ErNiAl [P-62m]
functional: DFT (r2SCAN)
resistivity–mean free path product along the worst axis: 16.9 ×10⁻¹⁶ Ω m²

Ba6Pd5O15 [C2]
functional: DFT (r2SCAN)
effective hole mass 6° away from the [10−1] direction: 46 m₀